DFT results

Q: What does HSE06 + SOC give for the interface of In₀.₉₃₇₅Al₀.₀₆₂₅As₀.₈₇₅Sb₀.₁₂₅ with In₀.₆₈₇₅Ga₀.₃₁₂₅As₀.₆₈₇₅Sb₀.₃₁₂₅ on GaSb(001)?
A: The conduction band offset of In₀.₆₈₇₅Ga₀.₃₁₂₅As₀.₆₈₇₅Sb₀.₃₁₂₅ with respect to In₀.₉₃₇₅Al₀.₀₆₂₅As₀.₈₇₅Sb₀.₁₂₅ is 0.0720 eV, the valence band offset of In₀.₉₃₇₅Al₀.₀₆₂₅As₀.₈₇₅Sb₀.₁₂₅ with respect to In₀.₆₈₇₅Ga₀.₃₁₂₅As₀.₆₈₇₅Sb₀.₃₁₂₅ is -0.169 eV, the calculated bandgap of In₀.₉₃₇₅Al₀.₀₆₂₅As₀.₈₇₅Sb₀.₁₂₅ is 0.250 eV and the calculated bandgap of In₀.₆₈₇₅Ga₀.₃₁₂₅As₀.₆₈₇₅Sb₀.₃₁₂₅ is 0.153 eV.

Q: What does HSE06 hybrid DFT give for Os₂N in P6₃/mmc (remark: without LO-TO splitting)?
A: The highest phonon wavenumber at q = 0 (without LO–TO splitting) is 481 cm⁻¹.

Task: estimate the r²SCAN+rVV10 result for MnGeAsO in P4/nmm.
Answer: average Mn Bader charge 0.58 e, average Ge Bader charge 1.36 e, average As Bader charge -0.66 e and average O Bader charge -1.28 e

Task: estimate the HSE06 hybrid DFT result for Ti₆Nb₂VZn₃ in Cmmm (+1.2% equibiaxial strain in (001)).
Answer: density of states N(E) averaged over approximately EF ± 0.4 eV 0.975 states/eV per atom, E(ε) − E(0) 1.945 meV per atom and avg. in-plane stress (+ = tension) 1.537 GPa

Task: estimate the r²SCAN+U result for LiCaCoF6 in C2/c (remark: has imaginary modes).
Answer: most imaginary phonon frequency -86 cm⁻¹, largest phonon frequency in the Brillouin zone 603 cm⁻¹ and maximum longitudinal phonon frequency at the Gamma point 603 cm⁻¹

Task: estimate the r2SCAN meta-GGA result for pyrite-type GeN2 in Pa-3.
Answer: vibrational Helmholtz free energy at 50 K 100 meV per atom, vibrational Helmholtz free energy at 100 K 100 meV per atom, vibrational Helmholtz free energy at 200 K 96 meV per atom, vibrational Helmholtz free energy at 298 K 88 meV per atom, vibrational Helmholtz free energy at 600 K 33 meV per atom and vibrational Helmholtz free energy at 1000 K -91 meV per atom

Q: What does r2SCAN meta-GGA give for LaPtF₇ in P2₁/c?
A: The calculated band gap is 3.1 eV.

Q: What does r2SCAN meta-GGA give for the (010) surface of Nb2Mo3O14 in Pmn21?
A: The surface energy is 0.5 J/m².

Task: estimate the r2SCAN meta-GGA result for SrErNiH5 in P21/m.
Answer: shear elastic modulus 37 GPa and Young's modulus 93 GPa

Task: estimate the r2SCAN meta-GGA result for La₂NCl₃ in Ibam.
Answer: energy above the convex hull 0.0 meV per atom, cohesive energy 5.31 eV atom⁻¹ and crystal density 4.46 g/cc

Task: estimate the HSE06 + SOC result for mobile holes (h⁺) in SrCa₂O₃ in P3̄m1.
Answer: thermopower S with 1e+18 carriers/cm³ at room temperature 643 μV K⁻¹, thermopower S with 1e+19 carriers/cm³ at room temperature 446 μV K⁻¹, thermopower S with 1e+20 carriers/cm³ at room temperature 257 μV K⁻¹ and thermopower S with 1e+21 carriers/cm³ at room temperature 104 μV K⁻¹

Q: What does WC give for MgLaAgIn in F4̄3m?
A: The volume per atom is 24 Å³/atom.

Q: What does r2SCAN meta-GGA give for Ta₆Nb₅ in C2/m?
A: The real part of the dielectric constant at a wavelength of 633 nm is -3.0 and the Im(ε) at 633 nm is 10.

Task: estimate the RPA result for scheelite-type SrMoO4 in I41/a (on the r2SCAN structure).
Answer: heat of formation -2.6 eV atom⁻¹
Experiment gives it a formation enthalpy of -1561.1 kJ/mol (298 K).

Task: estimate the RPA@r²SCAN result for anti-CdCl2-type yttrium hypocarbide.
Answer: heat of formation -0.4 eV atom⁻¹

Task: estimate the r²SCAN+rVV10 result for a Ta(110) coating on baddeleyite-type HfO₂(001) (remark: this method failed a lab check: a work of adhesion's change between two substrates).
Answer: separation work 2.44 J/m², adhesion energy Wad (capped at twice the metal's surface energy) 2.44 J/m² and contact angle (CA) 98.4 degrees

Q: What does r2SCAN meta-GGA give for Mg₂Au₂Bi in P4/mbm?
A: The reflectivity at 450 nm is 74 %, the reflectivity at 550 nm is 75 %, the reflectivity at 633 nm is 72 % and the reflectivity at 650 nm is 71 %.

Task: estimate the r²SCAN+rVV10 result for K₄Ce₃ScS₈ in R3̄m.
Answer: heat of formation -2.1 eV atom⁻¹

Q: What does r²SCAN+rVV10 give for K₄CeAc₃S₈ in R3̄m?
A: The electron DOS effective mass is 11 m₀, the NC (300 K) is 8.7e+20 cm⁻³, the energy offset of the next same-spin conduction band is 0.01 eV, the exchange splitting between the conduction band minima of the two spin channels is 0.11 eV, the mdh* is 17 m₀ and the effective DOS Nv (T = 300 K) is 1.7e+21 cm⁻³.

Q: What does DFT-LDA give for TiSnPtS₆ in R3 (+2% equibiaxial strain in (0001)) (remark: doubtful: it relaxed to a cell whose proportions differ from the given one's by over 8%)?
A: The volume per atom is 20 Å³/atom.

Task: estimate the DFT (PBEsol) result for MnNiO2 in Cmmm.
Answer: volume per atom 9 Å³/atom

Task: estimate the HSE06 hybrid DFT result for N vacancy in amorphous Si2N2O (remark: this method failed its lab check in oxides; a learned potential made the glass).
Answer: CTL standard deviation across sites, (0/-1), relative to E_VBM 0.62 eV and CTL standard deviation across sites, (+1/-1), relative to E_VBM 0.49 eV

Q: What does r2SCAN meta-GGA give for RbCdInBr6 in P312?
A: The static relative permittivity is 7.

Task: estimate the r2SCAN meta-GGA result for ScNbFe4 in F-43m.
Answer: bare intraband plasma frequency ħω_p 3.74 eV, lowest plasmon frequency 9.47 eV, −ε1/ε2 at 633 nm 0.05, solar absorptance of an opaque sample 40 %, visible transmittance T_vis at a film thickness of 10 nm 17 % and average interband dielectric loss factor ε″ over the 800–2500 nm band 35

Task: estimate the r²SCAN+U, at the ground state's structure result for monoclinic lanthanum(III) phosphate.
Answer: predicted Ce³⁺ 5d level position below the host CBM 1.09 eV

Task: estimate the r²SCAN+U result for AlVW₂O₈ in P2/c.
Answer: r.m.s. amplitude of vibration of tungsten parallel to the a axis at 298 K 0.050 Å, RMS atomic displacement (W, b axis, 298 K) 0.052 Å, rms thermal displacement of W atoms parallel to c at 298 K 0.051 Å, r.m.s. amplitude of vibration of oxygen parallel to the a axis at 298 K 0.066 Å, RMS atomic displacement (O, b axis, 298 K) 0.069 Å and rms thermal displacement of O atoms parallel to c at 298 K 0.069 Å

Task: estimate the DFT (PBEsol) result for beta-PdCu (-1.5% equibiaxial strain in (111)).
Answer: minimum optical phonon frequency ω_min at the Γ point (imaginary modes negative) 215.6 cm⁻¹

Q: What does HSE06 hybrid DFT give for O on F's site next to a vacancy of F in CaF2 in Fm-3m (remark: the host may rearrange around O_F–v_F(+2); the host may rearrange around O_F(+1))?
A: The E_bind (positive means attraction) for O_F[+] + Va_F[+] -> (O_F-Va_F)[2+] is -0.36 eV.

Q: What does r²SCAN-L give for Zr2BiSb in R3m (-1.5% uniaxial strain along [0001])?
A: The calculated band gap is 0.0 eV.

Task: estimate the r2SCAN meta-GGA result for Hf₁₅In₄Al in P4/mmm.
Answer: bare intraband plasma frequency ħω_p 3.18 eV, minimum unscreened plasma energy over polarizations 3.03 eV, lowest plasmon frequency 14.60 eV, −ε1/ε2 at 633 nm 0.37, solar absorptance of an opaque sample 38 % and visible transmittance T_vis at a film thickness of 10 nm 22 %

Q: What does r²SCAN+rVV10 give for TlTmTe₂ in R3̄m?
A: The volume per atom is 33 Å³/atom.

Q: What does HSE06 hybrid DFT give for TiTaRu4GaGe in P4/mmm?
A: The calculated direct band gap is 0.51 eV, the crystal density is 11.48 g/cc and the ΔE vs. competing phases is 14 meV per atom.